First-principles data

[DFT-r2SCAN] TlBiO2 [Pmm2]: unit cell volume = 250.8 Å³, number of formula units Z = 3